We ran r²SCAN on Hf3TiO8 (space group P-1) and found that its position of the strongest infrared absorption band is 424 cm⁻¹, its absolute infrared intensity of the most intense band is 1472 km/mol, its total IR intensity is 14433 km/mol and its highest polar LO phonon frequency is 817 cm⁻¹. When tetragonal La2CoO4 (space group I4/mmm) is calculated with r2SCAN+U and HSE06, the position of the strongest infrared absorption band is 235 cm⁻¹, the absolute infrared intensity of the most intense band is 2035 km/mol, the total IR intensity is 5938 km/mol and the highest polar LO phonon frequency is 713 cm⁻¹. We ran r2SCAN+U and HSE06 on Sr2Mn2O5 (space group Pbam) and found that its position of the strongest infrared absorption band is 563 cm⁻¹, its absolute infrared intensity of the most intense band is 2200 km/mol, its total IR intensity is 8521 km/mol and its highest polar LO phonon frequency is 768 cm⁻¹. When AgBi2O3F (space group P21/m) is calculated with r2SCAN+rVV10 and r2SCAN, the position of the strongest infrared absorption band is 139 cm⁻¹, the absolute infrared intensity of the most intense band is 1785 km/mol, the total IR intensity is 4972 km/mol and the highest polar LO phonon frequency is 586 cm⁻¹. When FeIn(AsO4)2 (space group I-4m2) is calculated with r2SCAN+U and HSE06, the position of the strongest infrared absorption band is 757 cm⁻¹, the absolute infrared intensity of the most intense band is 3325 km/mol, the total IR intensity is 9273 km/mol and the highest polar LO phonon frequency is 951 cm⁻¹. When BaCuScTe3 (space group Cmcm) is calculated with r2SCAN+rVV10 and r2SCAN, the position of the strongest infrared absorption band is 177 cm⁻¹, the absolute infrared intensity of the most intense band is 575 km/mol, the total IR intensity is 1850 km/mol and the highest polar LO phonon frequency is 229 cm⁻¹. We ran r2SCAN+U and HSE06 on CuCoCrF6 (space group P-31c) and found that its position of the strongest infrared absorption band is 493 cm⁻¹, its absolute infrared intensity of the most intense band is 775 km/mol, its total IR intensity is 2234 km/mol and its highest polar LO phonon frequency is 584 cm⁻¹. We ran r²SCAN on Li8PtO6 (space group R-3) and found that its position of the strongest infrared absorption band is 576 cm⁻¹, its absolute infrared intensity of the most intense band is 4075 km/mol, its total IR intensity is 7932 km/mol and its highest polar LO phonon frequency is 770 cm⁻¹. When RbNa2AuO2 (space group Pnnm) is calculated with r²SCAN, the position of the strongest infrared absorption band is 543 cm⁻¹, the absolute infrared intensity of the most intense band is 588 km/mol, the total IR intensity is 1655 km/mol and the highest polar LO phonon frequency is 624 cm⁻¹. When Cu3MgScSe4 (space group P-43m) is calculated with r²SCAN, the position of the strongest infrared absorption band is 331 cm⁻¹, the absolute infrared intensity of the most intense band is 979 km/mol, the total IR intensity is 1653 km/mol and the highest polar LO phonon frequency is 353 cm⁻¹. When RbCr5S8 (space group C2/m) is calculated with r2SCAN and HSE06, the position of the strongest infrared absorption band is 307 cm⁻¹, the absolute infrared intensity of the most intense band is 903 km/mol, the total IR intensity is 4549 km/mol and the highest polar LO phonon frequency is 396 cm⁻¹. We ran r²SCAN on CaAl2Si6O16 (space group P1) and found that its position of the strongest infrared absorption band is 940 cm⁻¹, its absolute infrared intensity of the most intense band is 2770 km/mol, its total IR intensity is 18135 km/mol and its highest polar LO phonon frequency is 1261 cm⁻¹. When rubidium tetrafluoroaurate (RbAuF4) (space group I4/mcm) is calculated with r²SCAN, the position of the strongest infrared absorption band is 583 cm⁻¹, the absolute infrared intensity of the most intense band is 321 km/mol, the total IR intensity is 759 km/mol and the highest polar LO phonon frequency is 632 cm⁻¹. When KZn(BH4)3 (space group R3) is calculated with r²SCAN, the position of the strongest infrared absorption band is 2172 cm⁻¹, the absolute infrared intensity of the most intense band is 640 km/mol, the total IR intensity is 3773 km/mol and the highest polar LO phonon frequency is 2563 cm⁻¹. When Cu3NbTe2Se2 (space group Cmm2) is calculated with r2SCAN+rVV10 and r2SCAN, the position of the strongest infrared absorption band is 309 cm⁻¹, the absolute infrared intensity of the most intense band is 64.8 km/mol, the total IR intensity is 187 km/mol and the highest polar LO phonon frequency is 312 cm⁻¹. When BiGaGeO5 (space group C2/c) is calculated with r²SCAN, the position of the strongest infrared absorption band is 655 cm⁻¹, the absolute infrared intensity of the most intense band is 892 km/mol, the total IR intensity is 6449 km/mol and the highest polar LO phonon frequency is 808 cm⁻¹. When AlGeSe (space group R-3m) is calculated with r2SCAN+rVV10 and r2SCAN, the position of the strongest infrared absorption band is 286 cm⁻¹, the absolute infrared intensity of the most intense band is 514 km/mol, the total IR intensity is 615 km/mol and the highest polar LO phonon frequency is 416 cm⁻¹. When aluminum antimonate (AlSbO4) (space group I41md) is calculated with r²SCAN, the position of the strongest infrared absorption band is 526 cm⁻¹, the absolute infrared intensity of the most intense band is 1505 km/mol, the total IR intensity is 4827 km/mol and the highest polar LO phonon frequency is 830 cm⁻¹. We ran r²SCAN on SrGaAlS4 (space group P4/nbm) and found that its position of the strongest infrared absorption band is 326 cm⁻¹, its absolute infrared intensity of the most intense band is 729 km/mol, its total IR intensity is 2446 km/mol and its highest polar LO phonon frequency is 511 cm⁻¹. We ran r²SCAN on Cu2InAlSe3S (space group P1) and found that its position of the strongest infrared absorption band is 403 cm⁻¹, its absolute infrared intensity of the most intense band is 440 km/mol, its total IR intensity is 1744 km/mol and its highest polar LO phonon frequency is 423 cm⁻¹. When Ca3IrO6 (space group R-3) is calculated with r2SCAN and HSE06, the position of the strongest infrared absorption band is 562 cm⁻¹, the absolute infrared intensity of the most intense band is 2549 km/mol, the total IR intensity is 9253 km/mol and the highest polar LO phonon frequency is 722 cm⁻¹. We ran r²SCAN on Mg14CdZnO16 (space group Pmmm) and found that its position of the strongest infrared absorption band is 352 cm⁻¹, its absolute infrared intensity of the most intense band is 4938 km/mol, its total IR intensity is 19365 km/mol and its highest polar LO phonon frequency is 709 cm⁻¹. When SrMgNiF6 (space group P-31c) is calculated with r2SCAN+U and HSE06, the position of the strongest infrared absorption band is 389 cm⁻¹, the absolute infrared intensity of the most intense band is 900 km/mol, the total IR intensity is 2005 km/mol and the highest polar LO phonon frequency is 541 cm⁻¹. We ran r2SCAN+rVV10 and r2SCAN on bismuth diselenide (BiSe2) (space group C2/m) and found that its position of the strongest infrared absorption band is 60 cm⁻¹, its absolute infrared intensity of the most intense band is 487 km/mol, its total IR intensity is 938 km/mol and its highest polar LO phonon frequency is 197 cm⁻¹.